Calculated properties

(11$\bar{2}$0) Sr$_{2}$AsCl surface (R$\bar{3}$m), 4.5 Å thick layer; DFT-PBEsol; surface ionization energy 3.59 eV
TmVO4 (I41/amd), (100) surface; DFT-PBEsol (remark: 4f levels left out); surface ionization energy 7.36 eV
(10$\bar{1}$2) BaReH$_{9}$ surface (P6$_{3}$/mmc), terminated by H over 2 H and 2 H, from the bulk band edges; DFT-HSE06; surface ionization energy 7.38 eV
popovite (Cu$_{5}$O$_{2}$(AsO$_{4}$)$_{2}$), (110) surface plane, terminated by CuO over O, from the bulk band edges; DFT-HSE06; surface ionization energy 7.53 eV